Calculated properties

Zr5Pt (No. 65) was studied in r²SCAN, where its unit-cell volume equals 255.6 Å³ and its number of atoms in the cell equals 12.

Bi2PtO4 (No. 130) was studied in r²SCAN, where its unit-cell volume equals 451.9 Å³ and its number of formula units Z equals 4.

Within HSE, Pb6HfO8 (No. 225) is found to have a unit-cell volume of 1079 Å³ and a number of atoms in the cell of 60.

Li3RhH6 (C2/m) was studied in GGA-PBEsol, where its unit-cell volume equals 154.3 Å³ and its number of formula units Z equals 2.